Laboratory data

In the laboratory, UPt3 shows a Sommerfeld coefficient of 440 mJ/(mol K²).
According to lab measurements, Al (face-centered cubic) has a Sommerfeld coefficient of 1.35 mJ/(mol K²).
In the laboratory, CeCu3Al2 (1.6 K) shows a Sommerfeld coefficient of 540 mJ/(mol K²).
In the laboratory, UAl2 (Fd-3m, polycrystal, cubic Laves, linear term of fit below 6 K with T^3 log T spin-fluctuation term, includes spin-fluctuation mass enhancement) shows a Sommerfeld coefficient of 143.1 mJ/(mol K²).